Computed values

Calculations on ZnInSn2 in P4/mmm with DFT-r2SCAN yield a field gradient Vzz (Zn) of -1.26 ×10²¹ V/m², a field gradient's asymmetry (Zn) of 0.00, a quadrupole coupling size (Zn) of 3.71 MHz, a highest NQR line (Zn) of 1.11 MHz, a field gradient Vzz (In) of 0.73 ×10²¹ V/m² and a field gradient's asymmetry (In) of 0.00.
Calculations on rhombohedral Nb2Fe3Ge in R-3m, No. 166 with DFT-r2SCAN yield a field gradient Vzz (Ge) of -2.96 ×10²¹ V/m², a field gradient's asymmetry (Ge) of 0.00, a quadrupole coupling size (Ge) of 14.0 MHz and a highest NQR line (Ge) of 2.33 MHz.
Calculations on tetragonal AuAs in P4_2/mmc, No. 131 with DFT-r2SCAN yield a field gradient Vzz (As) of 12.8 ×10²¹ V/m², a field gradient's asymmetry (As) of 0.00, a quadrupole coupling size (As) of 96.5 MHz and a highest NQR line (As) of 48.3 MHz.
With DFT-r2SCAN, we obtain for tetragonal AgAu6Bi in P4/mmm, No. 123 a field gradient Vzz (Ag) of 0.96 ×10²¹ V/m², a field gradient's asymmetry (Ag) of 0.00, a field gradient Vzz (Bi) of 12.3 ×10²¹ V/m², a field gradient's asymmetry (Bi) of 0.00, a quadrupole coupling size (Bi) of 126 MHz and a highest NQR line (Bi) of 21.0 MHz.
With r2SCAN+U, we obtain for trigonal NaCaFeF6 in P321, No. 150 a field gradient Vzz (Na) of -0.44 ×10²¹ V/m², a field gradient's asymmetry (Na) of 0.70, a quadrupole coupling size (Na) of 1.11 MHz, a highest NQR line (Na) of 0.601 MHz, a field gradient Vzz (Ca) of -0.81 ×10²¹ V/m² and a field gradient's asymmetry (Ca) of 0.52.
Calculations on hexagonal Ni3Rh3Cu in P6_3/m, No. 176 with DFT-r2SCAN yield a field gradient Vzz (Cu) of -0.14 ×10²¹ V/m², a field gradient's asymmetry (Cu) of 0.00, a quadrupole coupling size (Cu) of 0.732 MHz and a highest NQR line (Cu) of 0.366 MHz.
Calculations on monoclinic Ca2MgPtO6 in P2_1/c, No. 14 with DFT-r2SCAN yield a field gradient Vzz (Ca) of -2.15 ×10²¹ V/m², a field gradient's asymmetry (Ca) of 0.23, a quadrupole coupling size (Ca) of 2.12 MHz, a highest NQR line (Ca) of 0.453 MHz, a field gradient Vzz (Mg) of -0.36 ×10²¹ V/m² and a field gradient's asymmetry (Mg) of 0.54.
With r2SCAN+rVV10, we obtain for orthorhombic Cs2SnSb in Pmc2_1, No. 26 a field gradient Vzz (Sn) of -12.0 ×10²¹ V/m² and a field gradient's asymmetry (Sn) of 0.83.
With r2SCAN+rVV10, we obtain for AlTeBr in C2/m a field gradient Vzz (Al) of -1.43 ×10²¹ V/m², a field gradient's asymmetry (Al) of 0.00, a quadrupole coupling size (Al) of 5.06 MHz, a highest NQR line (Al) of 1.52 MHz, a field gradient Vzz (Te) of 8.43 ×10²¹ V/m² and a field gradient's asymmetry (Te) of 0.67.
Calculations on monoclinic Y2NiF8 in C2/m, No. 12 with r2SCAN+U yield a field gradient Vzz (Y) of 7.84 ×10²¹ V/m², a field gradient's asymmetry (Y) of 0.72, a field gradient Vzz (Ni) of -5.78 ×10²¹ V/m², a field gradient's asymmetry (Ni) of 0.07, a quadrupole coupling size (Ni) of 22.6 MHz and a highest NQR line (Ni) of 11.3 MHz.
With r2SCAN+rVV10, we obtain for triclinic C21H48N3NaZn in P1, No. 1 a field gradient Vzz (Na) of -2.97 ×10²¹ V/m², a field gradient's asymmetry (Na) of 0.34, a quadrupole coupling size (Na) of 7.47 MHz, a highest NQR line (Na) of 3.81 MHz, a field gradient Vzz (Zn) of 25.3 ×10²¹ V/m² and a field gradient's asymmetry (Zn) of 0.37.
With DFT-r2SCAN, we obtain for Zn3Al4 in P6/mmm a field gradient Vzz (Zn) of 3.17 ×10²¹ V/m², a field gradient's asymmetry (Zn) of 0.55, a quadrupole coupling size (Zn) of 9.34 MHz and a highest NQR line (Zn) of 2.66 MHz.
With DFT-r2SCAN, we obtain for trigonal Rb2MgMnH6 in P-3m1, No. 164 a field gradient Vzz (Rb) of 4.59 ×10²¹ V/m², a field gradient's asymmetry (Rb) of 0.26, a quadrupole coupling size (Rb) of 14.8 MHz, a highest NQR line (Rb) of 7.49 MHz, a field gradient Vzz (Mg) of -4.31 ×10²¹ V/m² and a field gradient's asymmetry (Mg) of 0.05.
With r2SCAN+rVV10, we obtain for monoclinic BaSrNi in P2_1/m, No. 11 a field gradient Vzz (Ba) of -5.32 ×10²¹ V/m², a field gradient's asymmetry (Ba) of 0.15, a quadrupole coupling size (Ba) of 30.3 MHz, a highest NQR line (Ba) of 15.2 MHz, a field gradient Vzz (Sr) of 4.40 ×10²¹ V/m² and a field gradient's asymmetry (Sr) of 0.62.
Calculations on IrGe2 in I4/mcm with DFT-r2SCAN yield a field gradient Vzz (Ge) of 5.40 ×10²¹ V/m², a quadrupole coupling size (Ge) of 25.6 MHz and a highest NQR line (Ge) of 4.26 MHz.
Calculations on tetragonal Pd4As in P-42_1c, No. 114 with DFT-r2SCAN yield a field gradient Vzz (As) of -0.48 ×10²¹ V/m², a field gradient's asymmetry (As) of 0.00, a quadrupole coupling size (As) of 3.59 MHz and a highest NQR line (As) of 1.79 MHz.
Calculations on CaPtGe in P21/c with DFT-r2SCAN yield a field gradient Vzz (Ca) of -1.28 ×10²¹ V/m², a field gradient's asymmetry (Ca) of 0.35, a quadrupole coupling size (Ca) of 1.26 MHz, a highest NQR line (Ca) of 0.267 MHz, a field gradient Vzz (Ge) of -7.68 ×10²¹ V/m² and a field gradient's asymmetry (Ge) of 0.90.
Calculations on tetragonal Na2Fe2OSe2 in I4/mmm, No. 139 with DFT-r2SCAN yield a field gradient Vzz (Na) of -0.32 ×10²¹ V/m², a field gradient's asymmetry (Na) of 0.03, a quadrupole coupling size (Na) of 0.795 MHz, a highest NQR line (Na) of 0.398 MHz, a field gradient Vzz (Fe) of 9.57 ×10²¹ V/m² and a field gradient's asymmetry (Fe) of 0.18.
Calculations on triclinic C24H28Co2 in P-1, No. 2 with r2SCAN+rVV10 yield a field gradient Vzz (Co) of -12.3 ×10²¹ V/m², a field gradient's asymmetry (Co) of 0.77, a quadrupole coupling size (Co) of 125 MHz and a highest NQR line (Co) of 25.1 MHz.
With DFT-r2SCAN, we obtain for MgPt7Sn2P2 in I4/mmm a field gradient Vzz (Mg) of 0.11 ×10²¹ V/m², a field gradient's asymmetry (Mg) of 0.00, a quadrupole coupling size (Mg) of 0.523 MHz, a highest NQR line (Mg) of 0.157 MHz, a field gradient Vzz (Sn) of -1.40 ×10²¹ V/m² and a field gradient's asymmetry (Sn) of 0.00.
With r2SCAN+U, we obtain for orthorhombic CsSrCrF6 in Imma, No. 74 a field gradient Vzz (Cs) of 6.07 ×10²¹ V/m², a field gradient's asymmetry (Cs) of 0.49, a quadrupole coupling size (Cs) of 0.504 MHz, a highest NQR line (Cs) of 0.105 MHz, a field gradient Vzz (Sr) of 8.80 ×10²¹ V/m² and a field gradient's asymmetry (Sr) of 0.80.
With DFT-r2SCAN, we obtain for tetragonal Na3RuH7 in P4_2/mnm, No. 136 a field gradient Vzz (Ru) of -8.26 ×10²¹ V/m², a field gradient's asymmetry (Ru) of 0.34, a quadrupole coupling size (Ru) of 91.9 MHz and a highest NQR line (Ru) of 27.0 MHz.
With DFT-r2SCAN, we obtain for rhombohedral Yb2(CN2)3 in R-3c, No. 167 a field gradient Vzz (C) of -4.17 ×10²¹ V/m², a field gradient's asymmetry (C) of 0.14, a field gradient Vzz (N) of 1.32 ×10²¹ V/m², a field gradient's asymmetry (N) of 0.62, a quadrupole coupling size (N) of 0.651 MHz and a highest NQR line (N) of 0.589 MHz.
With DFT-r2SCAN, we obtain for black dioptase (CuSiO3) a field gradient Vzz (Cu) of -6.99 ×10²¹ V/m², a field gradient's asymmetry (Cu) of 0.07, a quadrupole coupling size (Cu) of 37.2 MHz, a highest NQR line (Cu) of 18.6 MHz, a field gradient Vzz (Si) of 1.29 ×10²¹ V/m² and a field gradient's asymmetry (Si) of 0.84.
With DFT-r2SCAN, we obtain for tetragonal Ba2SrIn in I-4, No. 82 a field gradient Vzz (Sr) of 4.31 ×10²¹ V/m², a field gradient's asymmetry (Sr) of 0.91, a quadrupole coupling size (Sr) of 31.8 MHz, a highest NQR line (Sr) of 4.93 MHz, a field gradient Vzz (In) of 5.03 ×10²¹ V/m² and a field gradient's asymmetry (In) of 0.42.
Calculations on hexagonal BaZnSi in P6_3/mmc, No. 194 with DFT-r2SCAN yield a field gradient Vzz (Zn) of 11.7 ×10²¹ V/m², a field gradient's asymmetry (Zn) of 0.00, a quadrupole coupling size (Zn) of 34.5 MHz, a highest NQR line (Zn) of 10.3 MHz, a field gradient Vzz (Si) of -0.83 ×10²¹ V/m² and a field gradient's asymmetry (Si) of 0.00.
Calculations on CeRuSn in C2/m with DFT-r2SCAN yield a field gradient Vzz (Ru) of 23.0 ×10²¹ V/m², a field gradient's asymmetry (Ru) of 0.10, a quadrupole coupling size (Ru) of 256 MHz, a highest NQR line (Ru) of 76.7 MHz, a field gradient Vzz (Sn) of -15.4 ×10²¹ V/m² and a field gradient's asymmetry (Sn) of 0.87.
Calculations on orthorhombic La2MgIn3 in Fmmm, No. 69 with DFT-r2SCAN yield a field gradient Vzz (Mg) of 1.94 ×10²¹ V/m², a field gradient's asymmetry (Mg) of 0.04, a quadrupole coupling size (Mg) of 9.33 MHz and a highest NQR line (Mg) of 2.80 MHz.
With r2SCAN+U, we obtain for FeSO3 in Pnma a field gradient Vzz (Fe) of 16.1 ×10²¹ V/m², a field gradient's asymmetry (Fe) of 0.47, a field gradient Vzz (S) of -22.7 ×10²¹ V/m², a field gradient's asymmetry (S) of 0.07, a quadrupole coupling size (S) of 38.0 MHz and a highest NQR line (S) of 19.0 MHz.
With r2SCAN+rVV10, we obtain for monoclinic RbC6HO4Cl2·2H2O in P2_1/c, No. 14 a field gradient Vzz (Rb) of 3.61 ×10²¹ V/m², a field gradient's asymmetry (Rb) of 0.43, a quadrupole coupling size (Rb) of 11.7 MHz and a highest NQR line (Rb) of 6.01 MHz.
Calculations on orthorhombic CsNaPbO3 in Cmcm, No. 63 with DFT-r2SCAN yield a field gradient Vzz (Cs) of 15.6 ×10²¹ V/m², a field gradient's asymmetry (Cs) of 0.09, a quadrupole coupling size (Cs) of 1.29 MHz, a highest NQR line (Cs) of 0.277 MHz, a field gradient Vzz (Na) of -0.37 ×10²¹ V/m² and a field gradient's asymmetry (Na) of 0.21.
Calculations on tetragonal TiRh4Zn3 in I4/mmm, No. 139 with DFT-r2SCAN yield a field gradient Vzz (Ti) of -0.35 ×10²¹ V/m², a field gradient's asymmetry (Ti) of 0.00, a quadrupole coupling size (Ti) of 2.09 MHz, a highest NQR line (Ti) of 0.448 MHz, a field gradient Vzz (Rh) of -2.95 ×10²¹ V/m² and a field gradient's asymmetry (Rh) of 0.43.